- RuBi4Cl2 (I4/m): r²SCAN+rVV10 formation energy -0.47 eV per atom
- TaPt2Se3Te3 (No. 8): LDA (remark: doubtful: it includes the strain energy of another functional's geometry) formation energy -0.35 eV per atom
- CsTc(SO4)2 (P-3): r²SCAN formation energy -1.58 eV per atom
- BaTiF6 (No. 148): r²SCAN formation energy -3.91 eV per atom
- ScAsO4 (No. 13): vdW-DF (remark: doubtful: it includes the strain energy of another functional's geometry) formation energy -2.09 eV per atom
- BeGaAlO4 (No. 62): r²SCAN formation energy -2.80 eV per atom
- Rb2Cd2PBi (No. 99): PBEsol formation energy -0.29 eV per atom
- ZrIrSn (No. 190): HSE06, corrected for spin-orbit coupling formation energy -0.93 eV per atom
- CrAuAl2 (P4/mmm): r²SCAN formation energy -0.29 eV per atom
- RuCuTi2 (No. 225): MS-B86bl formation energy -0.41 eV per atom
- Mn6Fe6CoNi2 (No. 8): optPBE-vdW (remark: doubtful: it includes the strain energy of another functional's geometry) formation energy 0.08 eV per atom
- C10H6Cl2CuI4N2 (No. 2): r²SCAN+D3(BJ)-ATM (remark: doubtful: it includes the strain energy of another functional's geometry) formation energy -0.08 eV per atom
- Hf2ZrSb (No. 63): r²SCAN formation energy -0.49 eV per atom
- Sn11TeS24 (No. 148): HSE06+D3 formation energy -0.46 eV per atom
- AuIrF6 (No. 2): r²SCAN+rVV10 formation energy -1.40 eV per atom
- BePbSb2 (No. 122): r²SCAN formation energy 0.05 eV per atom
- AsScSeTe2 (No. 166): rVV10 formation energy -0.67 eV per atom
- Cu5Co3PtNi (No. 99): PBEsol formation energy 0.14 eV per atom
- KNa2Au3Sb2 (R-3m): PBEsol+D3 formation energy -0.31 eV per atom
- Ba2SbSnP (P21/m): PBEsol formation energy -0.83 eV per atom
- Na2La2AsCl5 (No. 139): HSE06+D3(BJ) (remark: doubtful: it includes the strain energy of another functional's geometry) formation energy -2.01 eV per atom
- TaRuNiCu (No. 47): RPA@r²SCAN formation energy -0.20 eV per atom
- empressite (AgTe): PBE+D3 formation energy -0.01 eV per atom
- Mn2Co21B6 (No. 225): r²SCAN formation energy -0.11 eV per atom
- Ba6Sr8Ni (No. 148): r²SCAN formation energy 0.01 eV per atom
- Mg14MnTiO16 (No. 47): r²SCAN+U formation energy -2.92 eV per atom
- CuGaMo2O8 (P2/c): r²SCAN formation energy -1.89 eV per atom
- Sc2Y2GaSb5 (No. 166): HSE06 (remark: doubtful: it includes the strain energy of another functional's geometry) formation energy -0.90 eV per atom
- Ac2CuO4 (No. 139): r²SCAN+U formation energy -2.90 eV per atom
- CuMgO2 (Cmmm): r²SCAN formation energy -1.74 eV per atom
- KNpF4 (No. 65): r²SCAN formation energy -3.79 eV per atom
- BaPtSn2 (No. 166): LDA formation energy -0.78 eV per atom